Crystal & Symmetry & Theory & Cell volume (6 atoms) [Å³] \\
\hline
LaAuSn & P63mc & SevenNet-l3i5 (machine-learned potential) & 159.9 \\